GeS2 [P3121], +1.5% biaxial strain in the (0001) plane, other dimensions held
functional: DFT (r2SCAN)
remark: without LO-TO splitting
highest-frequency Γ mode without LO–TO splitting: 404 1/cm

TiPt6Pd [P4/mmm], +1% biaxial strain in the (001) plane
functional: MACE-MPA-0 (machine-learned potential)
remark: without LO-TO splitting
highest-frequency Γ mode without LO–TO splitting: 188 1/cm